Computed values

Compound  Space group  System  Method  Result
Ti<sub>2</sub>Ag  I4/mmm  -  PBEsol  density of states within about 0.2 eV of the Fermi level 0.746 states/eV per atom; mean Fermi velocity 3.175 10⁵ m/s; shear modulus (Hill average) 46.50 GPa; Young's modulus (Hill average) 124.1 GPa; elastic constant C11 209.7 GPa; elastic constant C12 43.66 GPa
Lu<sub>4</sub>Nb<sub>2</sub>O<sub>11</sub>  R32  -  HSE06  calculated least direct gap 5.65 eV
NbTeBr<sub>3</sub>  P-1  -  r2SCAN+rVV10  density 4.90 g/cm³; energy above competing phases 61 meV/atom; cohesive energy 3.59 eV/atom
perovskite KTaO<sub>3</sub>  -  uniaxially strained by -3% along [001]  r²SCAN  energy relative to the unstrained cell 17.79 meV/atom; uniaxial stress, positive in tension -15.27 GPa
B<sub>2</sub>AsSb  R3m  uniaxially strained by -1.5% along [0001]  PBEsol  bulk modulus 125 GPa
O3-NaRhO2  R-3m  -3% biaxial strain in the (0001) plane  PBEsol  strain normal to the (0001) plane 2.953 %
ZnSiN<sub>2</sub>  P3m1  -  PBE  elastic Debye temperature 664.1 K
Gd3La3Ga2O10  Fmm2  -  PBEsol  hole mass (harmonic mean over directions) 1.029 m_e; largest spin moment on one atom 6.756 μB